We ran r2SCAN+SOC on Tl2PbZrS4 (No. 15) (remark: The undoped crystal's own electrons and holes change the coefficient by 10 μV/K or more up to 10¹⁸ per cm³ at 900 K, and the second set's often at heavier doping and lower temperature too. Those values hang on the gap, and on giving electrons and holes the same relaxation time. r2SCAN usually makes a gap too narrow. HSE06 gives these bands a gap of 1.19 eV) and found that its Seebeck coefficient along the maximum-conductivity direction at zero doping and T = 600 K is 72 μV K⁻¹, its Seebeck coefficient along the maximum-conductivity direction at zero doping and T = 900 K is 61 μV K⁻¹, its zero-doping Seebeck coefficient at 600 K in the second most conductive principal direction is -131 μV K⁻¹, its zero-doping Seebeck coefficient at 900 K in the second most conductive principal direction is -86 μV K⁻¹, its Seebeck coeff. (intrinsic, 3rd most conductive direction, 600 K) is -53 μV K⁻¹ and its Seebeck coeff. (intrinsic, 3rd most conductive direction, 900 K) is -36 μV K⁻¹. When interstitial O in 2H-CuScO2 (P63/mmc) is calculated with r2SCAN with HSE06 band edges, the (0/+) donor level above the valence band is 0.65 eV, the (0/+) donor level below the conduction band is 3.02 eV, the (-/0) acceptor level above the valence band is 1.63 eV, the (-/0) acceptor level below the conduction band is 2.03 eV, the (2-/-) double acceptor level above the valence band is 2.29 eV and the (2-/-) double acceptor level below the conduction band is 1.38 eV. When Ba2Au5In3 (No. 72) is calculated with r2SCAN meta-GGA, the free-carrier plasma frequency is 3.49 eV, the rms Fermi velocity ⟨v_F²⟩^(1/2) is 5.47 ×10⁵ m/s, the electrical resistivity times electron MFP is 23.8 ×10⁻¹⁶ Ω m², the minimum plasma energy ħω_p is 3.22 eV, the plasma frequency along the direction where it is highest is 3.66 eV and the ρλ along the most favorable axis is 20.8 ×10⁻¹⁶ Ω m². We ran r2SCAN with HSE06 band edges on Mg vacancy in Mg3HgS4 (P-43m) (in the growth that favours it most) (remark: further charges may be stable) and found that its defect formation energy ΔHD,q (q = +4, EF = EV) is -0.27 eV, its defect formation energy ΔHD,q (q = +3, EF = EV) is 0.17 eV, its defect formation energy ΔHD,q (q = +2, EF = EV) is 0.46 eV, its defect formation energy ΔHD,q (q = 0, EF = EV) is 2.48 eV, its defect formation energy ΔHD,q (q = -1, EF = EV) is 3.73 eV and its defect formation energy ΔHD,q (q = -2, EF = EV) is 5.53 eV. We ran r2SCAN+rVV10 on CsAuI2 (C2/m) and found that its distance between the nearest gold and iodine atoms is 2.57 Å and its distance between the nearest cesium and gold atoms is 3.90 Å. We ran r2SCAN meta-GGA on Zr2V3Mn (R-3m) and found that its electric field gradient Vzz at Zr is 0.98 ×10²¹ V/m², its quadrupole asymmetry parameter for zirconium is 0.00, its abs(CQ) for Zr is 4.15 MHz, its Zr NQR frequency ν_NQR (highest line) is 1.25 MHz, its electric field gradient Vzz at V is -1.13 ×10²¹ V/m² and its quadrupole asymmetry parameter for vanadium is 0.35. We ran HSE06 hybrid DFT on Rb2MgGeO4 (I-4) and found that its calculated band gap Eg is 5.24 eV. When C13H16O3 (P21) is calculated with r2SCAN+rVV10, the mean atoms-in-molecules (AIM) charge on C is 0.18 e, the mean atoms-in-molecules (AIM) charge on H is 0.08 e and the mean atoms-in-molecules (AIM) charge on O is -1.19 e. When Zr4PdPt (No. 65) is calculated with r2SCAN meta-GGA, the shear modulus μ is 54.6 GPa, the modulus of elasticity is 145 GPa, the negative ratio of transverse to axial strain is 0.33, the crystal density is 9.24 g/cc, the bulk modulus is 137 GPa and the A^U is 0.42. We ran PBEsol+DMFT at 600 K with a fixed double counting, paramagnetic on CoRhPd2 (No. 187) (double counting: fixed, bands: pbesol, kelvin: 600) and found that its Eg (DMFT, paramagnetic) is 0.0 eV, its m*/m_band (DMFT) is 3.07, its Sommerfeld parameter γ per f.u. in dynamical mean-field theory (DMFT) is 68.0 mJ/(mol K²), its largest screened local moment along one axis from paramagnetic DMFT is 1.66 μB and its highest DMFT-calculated instantaneous local moment along the quantization axis is 1.93 μB. When TaV2Rh (P42/mmc) is calculated with r2SCAN meta-GGA, the abs(CQ) for V is 2.57 MHz, the V NQR frequency ν_NQR (highest line) is 0.544 MHz, the electric field gradient Vzz at Rh is -2.63 ×10²¹ V/m² and the quadrupole asymmetry parameter for rhodium is 0.09. When CsCl-type RuGa is calculated with r2SCAN meta-GGA, the distance between the nearest ruthenium and gallium atoms is 2.60 Å. We ran EAM (force field) on Ti5Mo4 (No. 164) ((10-10)-plane biaxial strain: +2.4%) and found that its strain energy is 16.10 meV atom⁻¹ and its average in-plane stress (tensile positive) is 6.284 GPa. When MoMn2Al5 (I4/mmm) (-4.5% uniaxial strain along [100]) is calculated with r2SCAN meta-GGA, the volume is 14.0 Å3/atom. We ran SG4 on Ca2Zn2SiGe (No. 187) and found that its average DOS within approximately ±0.2 eV of the Fermi level is 0.202 states/eV per atom. We ran r2SCAN meta-GGA on FeRh2Pt5 (No. 69) and found that its net magnetization is 0.90 μ_B/atom. When PrCdGa (P-62m) is calculated with r2SCAN meta-GGA, the E_f is -0.60 eV atom⁻¹. We ran r2SCAN meta-GGA on BaTa12S16 (No. 8) and found that its free-carrier plasma frequency is 1.37 eV, its rms Fermi velocity ⟨v_F²⟩^(1/2) is 3.52 ×10⁵ m/s, its electrical resistivity times electron MFP is 104 ×10⁻¹⁶ Ω m², its minimum plasma energy ħω_p is 0.42 eV, its plasma frequency along the direction where it is highest is 2.28 eV and its ρλ along the most favorable axis is 39.1 ×10⁻¹⁶ Ω m². We ran r2SCAN meta-GGA on In2Al2P3Sb (No. 160) ((11-20)-plane biaxial strain: -1%) and found that its lowest Γ-point phonon frequency excluding acoustic modes (imaginary reported as negative) is 43.21 cm⁻¹. We ran r2SCAN+rVV10+SOC on CaPtH4 (No. 71) and found that its E_f is -0.55 eV atom⁻¹. When LaPdSn4 (No. 63) is calculated with GAM, the calculated band gap Eg is 0.00 eV. When AmMoO6 (No. 14) is calculated with r2SCAN meta-GGA, the net magnetization is 0.19 μ_B/atom. When Sn_As (7-fold site) in Sc3As2 (No. 62) (site fraction 1/16) is calculated with DFT (PBEsol), the average DOS within approximately ±0.4 eV of the Fermi level is 0.822 states/eV per atom. When C4H7ON (No. 2) is calculated with r2SCAN+rVV10, the highest lattice vibrational frequency is 3315 cm⁻¹, the zone-center wavenumber νLO of the highest longitudinal mode is 3315 cm⁻¹, the DOS-weighted average phonon frequency ωav is 1267 cm⁻¹, the Debye temperature from the mean phonon frequency is 2431 K, the widest phononic band gap is 1293 cm⁻¹ and the vibrational zero-point energy is 235.7 meV atom⁻¹.